DFT results

Calculations on Sc4CoPdCu2 [R-3m] with r²SCAN+SOC yield an orbital moment μ<sub>L</sub> of Co for spins parallel to the c axis of 0.047 Bohr magnetons and a Co orbital moment for magnetization along the a axis of 0.048 Bohr magnetons. With r²SCAN+SOC, we obtain for Sc3FeAu2 [P4/mmm] an orbital moment μ<sub>L</sub> of Fe for spins parallel to the c axis of 0.054 Bohr magnetons. Calculations on CrRuRhGe [#216] with r²SCAN+SOC yield an orbital magnetic moment of ruthenium with spins along [110] of 0.006 Bohr magnetons. Calculations on CoAuAl2 [P4/mmm] with r²SCAN+SOC yield a Co orbital moment for magnetization along the a axis of 0.037 Bohr magnetons. With r²SCAN+SOC, we obtain for CoPd<sub>12</sub>Cu<sub>3</sub> [#123] an orbital moment μ<sub>L</sub> of Co for spins parallel to the c axis of 0.087 Bohr magnetons. Calculations on La2FeCo [R3m] with r²SCAN+SOC yield an orbital moment μ<sub>L</sub> of Co for spins parallel to the c axis of 0.049 Bohr magnetons and a Co orbital moment for magnetization along the a axis of 0.044 Bohr magnetons. With r²SCAN+SOC, we obtain for MnIrPtGa [#119] an orbital moment μ<sub>L</sub> of Mn for spins parallel to the c axis of 0.053 Bohr magnetons. With r²SCAN+SOC, we obtain for Rh2CoGa [P4/mmm] an orbital moment μ<sub>L</sub> of Co for spins parallel to the c axis of 0.061 Bohr magnetons and a Co orbital moment for magnetization along the a axis of 0.072 Bohr magnetons.